Computed values

[r2SCAN meta-GGA] Fr2SnH6 (P-3m1): bulk modulus = 16 GPa
[DD-r2SCANH] Al2GeSiO7 (Cc), neutral O vacancy (site 3 of 7), 44-atom cell: calculated widest gap near the Fermi level = 6.436 eV, calculated gap between filled and empty levels = 6.436 eV
[HSE06 hybrid DFT] Cu6W4O15 (C2/m): calculated band gap = 1.32 eV
[r2SCAN meta-GGA] La2Pd2Au3 (C2/m): nearest neighbours (Pd–Au) = 2.80 Å, nearest neighbours (La–Pd) = 2.98 Å
[r2SCAN+rVV10] ZnSnSbAs (I2_12_12_1), for T = 300 K: lattice thermal conductivity = 11 W/(m K), isotopically pure lattice thermal conductivity = 12 W/(m K), lattice thermal conductivity in 100 nm grains = 4.9 W/(m K), lattice thermal diffusivity = 8.0 mm²/s, isochoric heat capacity = 1.42 MJ/(m³ K), heat capacity weighted anharmonic linewidth percent of frequency = 1.0
[r2SCAN+rVV10] MgHgSn2As4 (I-4), at 600 K: lattice thermal conductivity within one 100 nm grain (a) = 0.77 W/(m K), lattice thermal conductivity within one 100 nm grain (b) = 0.77 W/(m K), lattice thermal conductivity within one 100 nm grain (c) = 0.60 W/(m K)
[DFT (PBEsol)] BaSrHf2O6 (R3), +0.75% shear strain between [0001] and [11-20] (remark: without LO-TO splitting): highest zone-center phonon = 663 cm⁻¹
[r2SCAN meta-GGA] Ag7S2ClF2 (Imm2): field gradient Vzz (S) = -2.92 ×10²¹ V/m², field gradient's asymmetry (S) = 0.18, quadrupole coupling size (S) = 4.91 MHz, highest NQR line (S) = 2.47 MHz, field gradient Vzz (Cl) = 0.81 ×10²¹ V/m², field gradient's asymmetry (Cl) = 0.19
[r2SCAN meta-GGA] Sr2Pd6ZnAs (C2/m): states at the Fermi level per eV per atom of its element (Sr 4d) = 0.14, states at the Fermi level per eV per atom of its element (Pd 4d) = 0.23, states at the Fermi level per eV per atom of its element (Zn 3d) = 0.010, states at the Fermi level per eV per atom of its element (As 4s) = 0.031, states at the Fermi level per eV per atom of its element (As 4p) = 0.68
[HSE06 hybrid DFT] ZnMnCl4 (P2/m): calculated layer band gap = 4.89 eV
[r2SCAN+rVV10] C26H22N4O2 (P-1): elastic constant (C24) = -1.3 GPa, elastic constant (C25) = 1.7 GPa, elastic constant (C26) = -2.7 GPa, elastic constant (C34) = 0.1 GPa, elastic constant (C35) = 0.3 GPa, elastic constant (C36) = -0.1 GPa
[DFT (PBEsol)] CsRbSrH4 (Cmcm): volume = 24.3 Å³ per atom
[HSE06 hybrid DFT] InGeTe3 (P21/m): calculated band gap with spin-orbit coupling = 0.00 eV
[HSE06 + SOC] Ag3PO4 (P-43n), electrons: Seebeck coefficient at 900 K (doping 1e+18 per cm³) = -526 μV/K, Seebeck coefficient at 900 K (doping 1e+19 per cm³) = -329 μV/K, Seebeck coefficient at 900 K (doping 1e+20 per cm³) = -149 μV/K
[r2SCAN+rVV10 shifted to the HSE06 gap] K2CaCdSb2 (P-4m2): calculated onset above band gap = 0.07 eV, onset of direct absorption at 10 per μm = 2.24 eV, direct absorption at 589 nm = 7.0 per μm, efficiency of an ideal solar cell 0.5 μm thick by direct absorption = 30.2 %
[HSE06 hybrid DFT] RbNa2TeH (P4/mmm): calculated smallest direct gap = 3.205 eV